* LiIrSn4(101) surface (space group #140), Sn termination above Li: r²SCAN work function 3.95 eV